First-principles data

Within r²SCAN+D4, LiH3O2 (space group C2/m) (+1.5% biaxial strain parallel to (001), zero out-of-plane strain) is found to have a conduction-band effective mass of 0.56 mₑ.
cubic perovskite potassium magnesium fluoride was studied in r²SCAN+U, scaled to measurement, where its r2SCAN+U-derived photon energy of Mn(II) emission equals 2.03 eV.